Computed values

* Sc₅Bi₂Sb₂ (Cmce, No. 64): DFT-r2SCAN atomic volume 24.8 Å³ per atom